First-principles data

CAM-B3LYP predicts that Rb2LaBiTe4 in P2/m has a cell volume (8 atoms) of 327.3 Å³.
PBEsol gives RbYbBr3 in Pm-3m a unit cell volume (Z = 1) of 172.2 Å³ and a volume per atom of 34.45 Å³.
PET-OMAD-S (machine-learned potential) gives RhPt in P4/mmm a unit cell volume of 28.38 Å³ and a number of atoms in the cell of 2.
r2SCAN predicts that Fe2Ni5Pt4 in C2/m has a conventional cell volume (22 atoms) of 280.3 Å³ and a volume per atom of 12.74 Å³.
r2SCAN gives MgZn2SSe2 in P3m1 a cell volume of 110.6 Å³ and a number of formula units Z of 1.
MACE-MPA-0 (machine-learned potential) predicts that BaAlCuS3 in Cmcm has a unit-cell volume (Z = 4) of 496.7 Å³ and a volume per atom of 20.70 Å³.
PET-OMat-S (machine-learned potential) gives VNbS4 in I-4m2 a unit cell volume (Z = 2) of 227.6 Å³ and a volume per atom of 18.97 Å³.
SevenNet-0 (machine-learned potential) predicts that CuIr7 in Fm-3m has a unit cell volume (Z = 4) of 460.8 Å³.
PBE+U gives Gd5Cd2Sb6 in Pbam a unit-cell volume of 759.2 Å³ and a number of formula units Z of 2.
PBEsol predicts that FeAlO4 in P21/c (remark: not the ground state) has a volume of the conventional unit cell (12 atoms) of 107.4 Å³ and a volume per atom of 8.946 Å³.
r2SCAN gives Ba2Rh3AuSn4 in P-4m2 a unit-cell volume (Z = 1) of 240.7 Å³.
optB88-vdW predicts that CdSbSe3 in C2/m has a volume of the unit cell (Z = 4) of 576.9 Å³.